First-principles data

compound	space group	theory	incompressibility [GPa]
Ag2SrS2	#139	PBEsol+D3	79
Ti4ZrN6	#63	DFT-r2SCAN	262
Sm4Fe3B6	C2/m	DFT-r2SCAN	95
Sn6Pd5Mg4	#160	DFT-r2SCAN	87
Li3NbO4 (lithium orthoniobate)	#12	DFT-r2SCAN	101
CrAgTeF2	#123	DFT-r2SCAN	73
GaAuLa	#44	DFT-r2SCAN	78
SrGa2O4	I-42d	DFT-r2SCAN	104